triclinic BaZn₃(NH₂)₃ClF₄ (P1)
functional: r²SCAN
hole self-trapping energy: 1.50 eV
hole polaron level above the VBM: 3.01 eV